First-principles data

Compound & Symmetry & System & Theory & Result \\
\hline
arsenic triselenide (As2Se3) & R-3m, no. 166 & n-type carriers & HSE06 with spin–orbit coupling & S at carrier concentration 1e+18 cm⁻³ and T = 600 K -468 uV/K; S at carrier concentration 1e+19 cm⁻³ and T = 600 K -289 uV/K; S at carrier concentration 1e+20 cm⁻³ and T = 600 K -154 uV/K; S at carrier concentration 1e+21 cm⁻³ and T = 600 K -87 uV/K \\
BaCdSbF & P4/nmm, no. 129 & n-type carriers & HSE06 with spin–orbit coupling & S at carrier concentration 1e+18 cm⁻³ and T = 600 K -447 uV/K; S at carrier concentration 1e+19 cm⁻³ and T = 600 K -255 uV/K; S at carrier concentration 1e+20 cm⁻³ and T = 600 K -83 uV/K \\
BaAu2P4 & Fddd, no. 70 & n-type carriers & HSE06 with spin–orbit coupling & S at carrier concentration 1e+18 cm⁻³ and T = 600 K -604 uV/K; S at carrier concentration 1e+19 cm⁻³ and T = 600 K -424 uV/K; S at carrier concentration 1e+20 cm⁻³ and T = 600 K -238 uV/K; S at carrier concentration 1e+21 cm⁻³ and T = 600 K -93 uV/K \\
La2Si4CN6 & Pnma, no. 62 & n-type carriers & r2SCAN with spin–orbit coupling & S at carrier concentration 1e+18 cm⁻³ and T = 600 K -649 uV/K; S at carrier concentration 1e+19 cm⁻³ and T = 600 K -451 uV/K; S at carrier concentration 1e+20 cm⁻³ and T = 600 K -256 uV/K; S at carrier concentration 1e+21 cm⁻³ and T = 600 K -81 uV/K \\